Computed values

At the r2SCAN+rVV10 level, F5Pd in #15 shows a CV,m at 50 K of 26.4 J/(mol K), a CV,m at 100 K of 58.8 J/(mol K), a CV,m at 200 K of 99.0 J/(mol K), a CV,m at 298 K of 119.4 J/(mol K), a CV,m at 600 K of 140.4 J/(mol K) and a CV,m at 1000 K of 146.4 J/(mol K).